First-principles data

tetragonal CsAuI3 perovskite in I4/mmm by B3LYP → cell parameter a 8.805 angstrom, lattice constant c 12.961 angstrom [measured: a = 8.284, c = 12.092 Å (tetragonal distorted perovskite, powder X-ray diffraction)]
chalcopyrite silver gallium diselenide, Pb-on-Ga substitution (Pb_Ga), 1 in 8 by r²SCAN → cell parameter a 6.032 angstrom, lattice constant c 11.26 angstrom, ⟨dNN⟩ (dopant site, 4-fold coordination) 2.787 angstrom, volumetric strain based on volume per atom 2.953 %
TiTaNi2Al4 in Pmm2, -2% uniaxial strain along [001] by r²SCAN → cell parameter a 2.929 angstrom, unit-cell edge length b 4.362 angstrom, lattice constant c 8.893 angstrom, mass density 6.637 g/cm³, mean nearest-neighbour distance 2.534 angstrom, shortest center-to-vertex distance in the Ni coordination polyhedron 2.420 angstrom
La2RuNi3Si4 in P-4m2 by r²SCAN → cell parameter a 4.065 angstrom, lattice constant c 9.916 angstrom